Formula; Space group; Functional; Result
C5H6AgClN2O4; P-1; r²SCAN+rVV10; "conventional cell volume 405.8 Å³; number of formula units Z 2"
In2AlAsSb2; F222; DFT-r2SCAN; "conventional cell volume 591.5 Å³; number of formula units Z 4; volume per atom 24.65 Å³"
Ga2Te3; I-4; r²SCAN+rVV10; conventional cell volume (Z = 8) 1240 Å³
HfZr2TiO8; P-4m2; DFT-PBE; "conventional cell volume 134.1 Å³; number of atoms in the cell 12"
Sb4Si2Te3; P-3m1; r²SCAN+D4; "conventional cell volume (9 atoms) 277.4 Å³; volume per atom 30.82 Å³"
Hf3W3C5; Cm; DFT-r2SCAN; conventional cell volume (Z = 2) 268.3 Å³
Tl2UV2S6; C2/m; DFT-r2SCAN; conventional cell volume (Z = 2) 527.6 Å³
NaAg2CuCl6; P1; r²SCAN+U; "conventional cell volume 230.5 Å³; number of atoms in the cell 10"
1T-HfSe2; -; rev-vdW-DF2; "conventional cell volume 74.79 Å³; number of formula units Z 1"
SiSn; P63/mmc; DFT-PBEsol; conventional cell volume (4 atoms) 87.82 Å³
Ti3Pd12Ag; P4/mmm; DFT-r2SCAN; conventional cell volume (16 atoms) 239.4 Å³
CsNaTiS3; Cmcm; r²SCAN+rVV10; conventional cell volume (24 atoms) 627.1 Å³
LuInPbCl6; P312; SevenNet-0 (machine-learned potential); "conventional cell volume (Z = 1) 307.1 Å³; volume per atom 34.13 Å³"
CaHN; Pnma; DFT-r2SCAN; "conventional cell volume 135.6 Å³; number of atoms in the cell 12; volume per atom 11.30 Å³"
CaZn2Bi2; C2/m; DFT-HSE06; conventional cell volume (10 atoms) 277.1 Å³
Mg3CdMnZnO6; Cm; DFT-PBEsol; "conventional cell volume 305.0 Å³; number of atoms in the cell 24"
Ta9VO25; I-4; DFT-r2SCAN; "conventional cell volume 947.8 Å³; number of formula units Z 2; volume per atom 13.54 Å³"
Ti2Ru2IrRhAl2; I4mm; DFT-r2SCAN; "conventional cell volume 223.1 Å³; number of atoms in the cell 16"
Mg9W12(OH)2S24Br16; P3; DFT-r2SCAN; "conventional cell volume 1412 Å³; number of formula units Z 1; volume per atom 21.72 Å³"
LiSrGe2; Pnma; r²SCAN+rVV10; "conventional cell volume 365.4 Å³; number of formula units Z 4"
Tl6TaNbSe8; P-43m; PET-MAD-S 1.6 (machine-learned potential); "conventional cell volume 506.5 Å³; number of atoms in the cell 16"
Cd2CuHgTe4; Pmm2; MACE-MPA-0 (machine-learned potential); conventional cell volume (Z = 1) 273.0 Å³
K3TaNb2O9; P4mm; DFT-PBEsol; conventional cell volume (15 atoms) 191.2 Å³
GeSi3O8; P3; DFT-PBE; "conventional cell volume 197.8 Å³; number of formula units Z 1"